α-Rh2O3
functional: DFT (PBE)
volume of the unit cell (hexagonal axes): 325.3 Å³
number of formula units Z: 6
volume per atom: 10.84 Å³

zinc-blende BeTe
functional: r2SCAN meta-GGA
volume of the unit cell (Z = 4): 181.2 Å³
volume per atom: 22.65 Å³

tetragonal BaCl4 [I4_1/amd]
functional: r2SCAN+rVV10
volume of the unit cell (20 atoms): 525.6 Å³

V4NiPd2 [Cmmm]
functional: HISS+SOC
volume of the unit cell: 188.3 Å³
number of formula units Z: 2
volume per atom: 13.45 Å³

monoclinic AgTl2TaO4 [Cm]
functional: r2SCAN meta-GGA
volume of the unit cell (16 atoms): 301.9 Å³
volume per atom: 18.87 Å³

monoclinic MgIn2Se4 [P2_1/m]
functional: r2SCAN+rVV10
volume of the unit cell (Z = 2): 384.2 Å³

rhombohedral Ti2V3Mn [R-3m]
functional: r2SCAN+rVV10
volume of the unit cell (hexagonal axes): 252.7 Å³
number of atoms in the cell: 18
volume per atom: 14.04 Å³

monoclinic Ga3ZrO6 [Pc]
functional: r2SCAN meta-GGA
volume of the unit cell: 884.8 Å³
number of atoms in the cell: 80

orthorhombic In5Sc3N8 [Cmm2]
functional: CHGNet 0.3.0+D3(BJ) (machine-learned potential)
volume of the unit cell: 488.5 Å³
number of formula units Z: 2
volume per atom: 15.27 Å³

cubic ordered Li2Se0.25S0.75 [Pm-3m]
functional: MACE-MPA-0 (machine-learned potential)
volume of the unit cell (12 atoms): 196.2 Å³

monoclinic Er2Cr2C3 [C2/m]
functional: r2SCAN meta-GGA
volume of the unit cell (Z = 2): 183.4 Å³

cubic Se3S [Im-3m]
functional: r2SCAN+D4
volume of the unit cell (8 atoms): 165.7 Å³
volume per atom: 20.71 Å³

monoclinic Sc4As2Se3 [C2/m]
functional: DFT (PBEsol)
volume of the unit cell (Z = 2): 397.0 Å³
volume per atom: 22.05 Å³

tetragonal Hf2MoN3 [I4/mmm]
functional: DFT (PBEsol)
volume of the unit cell: 131.3 Å³
number of atoms in the cell: 12

NiAs-type NiTe [P63/mmc]
functional: PET-OMat-S (machine-learned potential)
volume of the unit cell: 73.65 Å³
number of formula units Z: 2

rhombohedral Na2InRhS4 [R-3m]
functional: r2SCANh
volume of the unit cell (hexagonal axes, Z = 3): 457.0 Å³
volume per atom: 19.04 Å³

orthorhombic WCoNi2 [Pmmm]
functional: SevenNet-0 (machine-learned potential)
remark: not the ground state
volume of the unit cell: 48.26 Å³
number of atoms in the cell: 4
volume per atom: 12.07 Å³

monoclinic MgAgScTe3 [Cm]
functional: PET-OMat-S (machine-learned potential)
volume of the unit cell: 415.9 Å³
number of atoms in the cell: 12

tetragonal La2W4Pb3SiC2 [I4mm]
functional: MACE-MPA-0 (machine-learned potential)
volume of the unit cell: 478.0 Å³
number of atoms in the cell: 24

monoclinic La2Fe2Ge2N [C2/m]
functional: r2SCAN meta-GGA
volume of the unit cell (14 atoms): 265.9 Å³

hexagonal Laves phase ScOs2
functional: r2SCAN meta-GGA
volume of the unit cell: 198.1 Å³
number of formula units Z: 4
volume per atom: 16.51 Å³

orthorhombic SiO2 [Ima2]
functional: DFT-LDA
volume of the unit cell (24 atoms): 423.0 Å³

MnP-type RhGe
functional: r2SCAN meta-GGA
volume of the unit cell: 120.9 Å³
number of formula units Z: 4

trigonal MgY2S3 [P-3m1]
functional: r2SCAN meta-GGA
volume of the unit cell (6 atoms): 120.9 Å³